Simulation summary

At the r2SCAN level, the (010) face of yttrium rhodium silicide Y3Rh2Si3 (Cmcm) (terminated by 2 Y over 2 Si) shows an out-of-plane displacement of outer yttrium atoms (positive away from the slab centre) of -0.01 Å. According to r2SCAN, the (110) face of intermetallic Zr2Ir (I4/mcm) (terminated by half a layer of Zr over Zr) has an out-of-plane displacement of outer zirconium atoms (positive away from the slab centre) of -0.31 Å. According to r2SCAN+rVV10, the (001) face of B2S2O9 (C2) (terminated by O over SO) has an out-of-plane displacement of outer oxygen atoms (positive away from the slab centre) of 0.02 Å. According to r2SCAN, the (01-12) face of scandium iron germanide ScFe6Ge4 (R-3m) (terminated by Ge over 2 Fe) has an out-of-plane displacement of outer germanium atoms (positive away from the slab centre) of 0.00 Å. At the r2SCAN level, the (100) face of lanthanum magnesium zinc sulfide La2MgZnS5 (Cmc2_1) (terminated by La2MgZnS5 over La2MgZnS5) shows an out-of-plane displacement of outer lanthanum atoms (positive away from the slab centre) of -0.24 Å, an out-of-plane displacement of outer magnesium atoms (positive away from the slab centre) of -0.51 Å and an out-of-plane displacement of outer zinc atoms (positive away from the slab centre) of -0.29 Å. At the r2SCAN level, the (101) surface of BaYMn2O5 (P4/mmm) (ending in half a plane of Ba over O) shows an out-of-plane displacement of outer barium atoms (positive away from the slab centre) of -0.24 Å. According to r2SCAN, the (001) face of barium bismuth ruthenium oxide Ba3BiRu2O9 (C2/c) (terminated by half a layer of Bi over O) has an out-of-plane displacement of outer bismuth atoms (positive away from the slab centre) of -0.12 Å. At the r2SCAN level, the (010) face of titanium tantalum oxide TiTa2O6 (P-1) (terminated by Ta over Ti2O6) shows an out-of-plane displacement of outer tantalum atoms (positive away from the slab centre) of -0.41 Å.